With PBE, we obtain for Se2Sn (space group Pa-3) a cell volume V (Z = 4) of 312.3 Å³ and a volume per atom of 26.02 Å³. With r2SCAN0, we obtain for BaBeF2H2 (space group Pnma) a cell volume V of 306.0 Å³, a number of formula units Z of 4 and a volume per atom of 12.75 Å³. Calculations on BeCa5MgMn11P12 (space group P1) with r²SCAN yield a cell volume V of 565.8 Å³, a number of formula units Z of 1 and a volume per atom of 18.86 Å³. With r2SCANh, we obtain for O5Ta2 (space group C2) a cell volume V of 155.8 Å³ and a number of formula units Z of 2. Calculations on AlAu3Na2 (space group R-3m) with r²SCAN yield a cell volume V (hexagonal axes) of 349.0 Å³, a number of atoms in the cell of 18 and a volume per atom of 19.39 Å³. With r²SCAN, we obtain for Au3Nb5 (space group P4/mmm) a cell volume V (Z = 1) of 140.5 Å³. Calculations on Al4N3P (space group P3m1) with HSE06 yield a cell volume V (Z = 1) of 99.41 Å³. With r²SCAN, we obtain for BaRh5V3 (space group P2_1/m) a cell volume V (36 atoms) of 673.2 Å³.